Formula  Space group  Theory  Surface energy γ [J/m²]
CaTiO$_3$(01-15) surface  R3c, #161  r2SCAN meta-GGA  1.34